Calculated properties

FeB (110)/PbS (100) / r2SCAN+rVV10 / closest atomic contact across the interface 1.89 Å / interface dipole Δ 0.79 eV
BiTi8O7 (010)/ZnCl2 (100) / r2SCAN+rVV10 / closest atomic contact across the interface 2.54 Å / interface dipole Δ -2.04 eV
NdZn (110)/InP (110) / r2SCAN+rVV10 / closest atomic contact across the interface 2.72 Å / interface dipole Δ -0.87 eV
Ti (10-11)/Te3SeO8 (001) / r2SCAN+rVV10 / closest atomic contact across the interface 1.85 Å / interface dipole Δ 0.203 eV